Calculated properties

Ba2 Ir9 Os3 P4 (space group I4mm); r2SCAN; total magnetic moment: 0.00 μB/formula unit